Calculated properties

Formula & Space group & Method & Unit cell volume [Å³] & Number of atoms in the cell \\
\hline
ordered Rb$_{0.8}$Na$_{0.2}$I & Immm & DFT (r2SCAN) & 945.4 & 20 \\
Ni$_{2}$PdCo$_{4}$ & Cm & DFT (r2SCAN) & 160.0 & 14 \\